DFT results

According to r2SCAN, cubic ScPdAgZn in F-43m has a nearest neighbours (Ag–Zn) of 2.78 Å and a nearest neighbours (Sc–Pd) of 2.78 Å.
According to r2SCAN, orthorhombic CrAlB in Cmcm has a nearest neighbours (B–B) of 1.73 Å, a nearest neighbours (Al–B) of 2.19 Å and a nearest neighbours (Cr–B) of 2.20 Å.
At the r2SCAN+U level, InGeMoO6 in P42nm shows a nearest neighbours (Ge–O) of 1.87 Å, a nearest neighbours (Mo–O) of 1.93 Å and a nearest neighbours (In–O) of 2.09 Å.
According to r2SCAN, monoclinic La2YC6 in C2/m has a nearest neighbours (C–C) of 1.29 Å, a nearest neighbours (Y–C) of 2.46 Å and a nearest neighbours (La–C) of 2.62 Å.
According to r2SCAN, hexagonal LaScNiP2 in P6_3mc has a nearest neighbours (Ni–P) of 2.38 Å, a nearest neighbours (Sc–Ni) of 2.63 Å and a nearest neighbours (La–P) of 2.99 Å.
At the r2SCAN level, hexagonal ScPtAs in P-62m shows a nearest neighbours (Pt–As) of 2.50 Å and a nearest neighbours (Sc–As) of 2.74 Å.
At the r2SCAN+U+rVV10 level, monoclinic CsFe2PuCl8 in C2 shows a nearest neighbours (Fe–Cl) of 2.23 Å, a nearest neighbours (Pu–Cl) of 2.72 Å and a nearest neighbours (Cs–Cl) of 3.49 Å.
According to r2SCAN+rVV10, orthorhombic La2Rh3Bi5 in Cmc2_1 has a nearest neighbours (Rh–Bi) of 2.71 Å, a nearest neighbours (La–Rh) of 2.78 Å and a nearest neighbours (La–Bi) of 3.29 Å.